First-principles data

Calculations on Gd2MoO6 (C2/c) (at 600 K) with DFT (r2SCAN) yield a cubic force at classical thermal amplitudes (% of harmonic) of 20, a percentage contribution of four-phonon processes to the scattering of heat-carrying phonons of 10 and a percent of lattice heat conduction due to interband phonon tunneling of 41.

Calculations on ZrTeSe4 (No. 10) with hybrid DFT (HSE06) yield a high-frequency dielectric constant ε_∞ of 13.8, a RI of 3.72, a n_max − n_min of 1.716, a sub-bandgap reflectance of 0.332 and an electronic part of the polarisability (α_el) of 31.3 Å³ per formula unit.